Computed values

[PBE] orthorhombic LaOs2B2 (No. 70): conventional cell volume = 620.4 Å³, number of atoms in the cell = 40
[PBEsol] cubic CaMg3Se4 (No. 221): unit cell volume (Z = 1) = 173.4 Å³
[GFN1-xTB (tight binding)] trigonal Si4GeC2Sn (No. 156): volume of the unit cell = 138.6 Å³, number of formula units Z = 1, volume per atom = 17.32 Å³
[r²SCAN] La2Pd6Be (Fm-3m): volume of the unit cell (Z = 4) = 636.8 Å³, volume per atom = 17.69 Å³
[HSE06+D3] CaAl2As2 (R-3m): volume of the unit cell (hexagonal axes, 15 atoms) = 333.9 Å³
[PET-OMAD-S (machine-learned potential)] rutile stannic oxide (No. 136): cell volume = 73.08 Å³, number of formula units Z = 2
[vdW-DF3-opt2] Zr6MnAu (Cmmm): unit cell volume (16 atoms) = 320.3 Å³
[revTPSS] SrBi2Nb2O9 (Cmc21): unit cell volume = 773.4 Å³, number of formula units Z = 4
[r2SCAN+rVV10] chalcopyrite CdGeAs2 (I-42d): cell volume (Z = 4) = 398.7 Å³
[PBEsol] monoclinic NaZr3O6 (No. 8): cell volume (20 atoms) = 253.4 Å³, volume per atom = 12.67 Å³
[SevenNet-l3i5 (machine-learned potential)] Pb2SnZr3O9 (P4/mmm): conventional cell volume (15 atoms) = 223.1 Å³, volume per atom = 14.87 Å³
[HSEsol] tetragonal In4SnTeBr4 (No. 115): cell volume = 310.3 Å³, number of atoms in the cell = 10
[r²SCAN] monoclinic TaNi6Cu5 (No. 10): cell volume V (12 atoms) = 136.8 Å³, volume per atom = 11.40 Å³
[LDA] orthorhombic In2NAs (No. 25): unit cell volume (Z = 3) = 248.8 Å³
[r²SCAN] rhombohedral Al6Ge (No. 148): unit cell volume (hexagonal axes) = 340.4 Å³, number of formula units Z = 3
[LDA] trigonal ScGaN2 (No. 156): volume of the unit cell = 49.84 Å³, number of atoms in the cell = 4, volume per atom = 12.46 Å³